## HfAs8O18 (C2/c), fluorine incorporated on the oxygen sublattice, 8f (0.2, 0.44, 0.56), growth conditions giving the lowest defect formation energy
r²SCAN with HSE06 band edges results
formation energy with Fermi level at valence band top (charge +1): -1.32 eV
formation energy with Fermi level at valence band top (charge 0): 2.06 eV
formation energy with Fermi level at valence band top (charge -1): 4.14 eV

## Al2CS (P-4m2), C vacancy, in the growth that favours it most
r²SCAN with HSE06 band edges results
remark: further charges may be stable
formation energy with Fermi level at valence band top (charge +4): -0.89 eV
formation energy with Fermi level at valence band top (charge +3): -0.62 eV
formation energy with Fermi level at valence band top (charge +2): -0.57 eV

## Zn2SnO4 (zinc tin oxide) (Cmmm), antimony incorporated on the tin sublattice, growth conditions giving the lowest defect formation energy
r²SCAN with HSE06 band edges results
remark: further charges may be stable
formation energy with Fermi level at valence band top (charge +1): -2.45 eV

## MgBeSe2 (magnesium beryllium selenide) (I-42d), vacancy on the beryllium sublattice, growth conditions giving the lowest defect formation energy
r²SCAN with HSE06 band edges results
formation energy with Fermi level at valence band top (charge +3): 1.55 eV
formation energy with Fermi level at valence band top (charge -1): 2.94 eV
formation energy with Fermi level at valence band top (charge -2): 4.82 eV

## Ta3SBr7 (Cm), F on Br's site, site 4b at 0.18 0.25 0.27, in the growth that favours it most
r²SCAN+rVV10 with HSE06 band edges results
formation energy with Fermi level at valence band top (charge +1): 0.35 eV
formation energy with Fermi level at valence band top (charge 0): 0.54 eV

## Na3Cd2AsO6 (C2/m), interstitial H, in the growth that favours it most
r²SCAN with HSE06 band edges results
remark: further charges may be stable
formation energy with Fermi level at valence band top (charge +1): -1.09 eV
formation energy with Fermi level at valence band top (charge -1): 4.26 eV

## Zn3BeTe4 (zinc beryllium telluride) (I-42m), aluminum incorporated on the zinc sublattice, 4d (0, 0.5, 0.25), growth limit minimizing the defect's ΔHf
r²SCAN+rVV10 with HSE06 band edges results
formation energy with Fermi level at valence band top (charge +1): -0.84 eV
formation energy with Fermi level at valence band top (charge 0): 1.61 eV
formation energy with Fermi level at valence band top (charge -1): 3.71 eV
formation energy with Fermi level at valence band top (charge -2): 6.66 eV
formation energy with Fermi level at valence band top (charge -3): 9.06 eV

## CsHoCdTe3 (cesium holmium cadmium telluride) (Cmcm), cadmium-on-cesium antisite, growth conditions giving the lowest defect formation energy
r²SCAN+rVV10 with HSE06 band edges results
formation energy with Fermi level at valence band top (charge +1): 0.76 eV
formation energy with Fermi level at valence band top (charge 0): 1.46 eV
formation energy with Fermi level at valence band top (charge -1): 2.35 eV

## GaAlN2 (gallium aluminum nitride) (P3m1), hydrogen interstitial, growth conditions giving the lowest defect formation energy
r²SCAN with HSE06 band edges results
formation energy with Fermi level at valence band top (charge +1): 0.07 eV
formation energy with Fermi level at valence band top (charge 0): 3.56 eV
formation energy with Fermi level at valence band top (charge -1): 5.57 eV

## GeAsSe (Pnna), interstitial H, in the growth that favours it most
r²SCAN+rVV10 with HSE06 band edges results
formation energy with Fermi level at valence band top (charge +1): 0.24 eV
formation energy with Fermi level at valence band top (charge 0): 2.04 eV
formation energy with Fermi level at valence band top (charge -1): 3.44 eV

## Al2TeSe2 (I41md), vacancy on the aluminum sublattice, growth conditions giving the lowest defect formation energy
r²SCAN+rVV10 with HSE06 band edges results
formation energy with Fermi level at valence band top (charge +3): 2.61 eV
formation energy with Fermi level at valence band top (charge +2): 2.05 eV
formation energy with Fermi level at valence band top (charge +1): 1.73 eV
formation energy with Fermi level at valence band top (charge 0): 2.34 eV
formation energy with Fermi level at valence band top (charge -1): 3.22 eV
formation energy with Fermi level at valence band top (charge -2): 5.21 eV

## monoclinic CoAs2, nitrogen incorporated on the arsenic sublattice, Wyckoff 4e, fractional coordinates (0.16, 0.13, 0.83), defect formation energy minimized over allowed chemical potentials
r²SCAN with HSE06 band edges results
formation energy with Fermi level at valence band top (charge 0): 3.03 eV

## CaYAuSe3 (calcium yttrium gold selenide) (P21/m), vacancy on the selenium sublattice, Wyckoff 2e, fractional coordinates (0.68, 0.25, 0.47), defect formation energy minimized over allowed chemical potentials
r²SCAN with HSE06 band edges results
remark: further charges may be stable
formation energy with Fermi level at valence band top (charge +2): 1.42 eV
formation energy with Fermi level at valence band top (charge +1): 1.68 eV
formation energy with Fermi level at valence band top (charge 0): 1.26 eV

## BaHfN2 (P4/nmm), K on Ba's site, in the growth that favours it most
r²SCAN with HSE06 band edges results
formation energy with Fermi level at valence band top (charge 0): 2.11 eV
formation energy with Fermi level at valence band top (charge -1): 2.13 eV

## α-ZrI2 (P21/m), I vacancy, site 2e at 0.1 0.25 0.11, in the growth that favours it most
r²SCAN+rVV10 with HSE06 band edges results
formation energy with Fermi level at valence band top (charge 0): 1.56 eV

## In2SnO5 (indium tin oxide) (Cmcm), magnesium incorporated on the indium sublattice, growth conditions giving the lowest defect formation energy
r²SCAN with HSE06 band edges results
formation energy with Fermi level at valence band top (charge +2): 0.77 eV
formation energy with Fermi level at valence band top (charge 0): 1.52 eV
formation energy with Fermi level at valence band top (charge -1): 2.83 eV